DFT results

## RbTlCaBr₆ [P3̄1c]
r2SCAN+rVV10 results
average Bader charge of Rb: 0.86 e
average Bader charge of Tl: 1.18 e
average Bader charge of Ca: 1.56 e
average Bader charge of Br: -0.60 e

## C₈H₁₀F₃N₃O₃ [P1̄]
r2SCAN+rVV10 results
average Bader charge of C: 0.95 e
average Bader charge of H: 0.21 e
average Bader charge of O: -1.23 e
average Bader charge of N: -1.34 e
average Bader charge of F: -0.68 e